First-principles data

Sr2AuSi3 (Fmmm) by r2SCAN => theoretical band gap 0.0 eV
alpha-Ga$_{2}$O$_{3}$ (R$\bar{3}$c), hole carriers by r2SCAN+SOC => Seebeck coefficient at 300 K (doping 1e+18 per cm³) 730 μV/K, Seebeck coefficient at 300 K (doping 1e+19 per cm³) 532 μV/K, Seebeck coefficient at 300 K (doping 1e+20 per cm³) 335 μV/K, Seebeck coefficient at 300 K (doping 1e+21 per cm³) 151 μV/K
RbIBr$_{2}$ (P6$_{3}$/mmc) by r2SCAN+rVV10 => energy above hull 106 meV/atom, cohesive energy 2.30 eV/atom, density 2.96 g/cm³, formation energy with spin-orbit coupling -0.984 eV/atom; vs measured: RbIBr2 (orthorhombic, Pnma): density 3.84 g/cm³
Ta-W compound Ta$_{3}$W (Cmmm), (110) surface, terminated by 2 Ta over TaW and, on the other side, terminated by TaW over 2 Ta by r2SCAN => mean surface energy 3.15 J/m², mean tensile surface stress averaged over directions 2.8 N/m